Simulation summary

trigonal ZnLa$_{6}$Ge$_{2}$S$_{14}$ (space group P3) by DFT-r2SCAN => average Bader volume per La atom 20.7 Å^3, average Bader volume per Zn atom 11.7 Å^3, average Bader volume per Ge atom 12.1 Å^3, average Bader volume per S atom 27.4 Å^3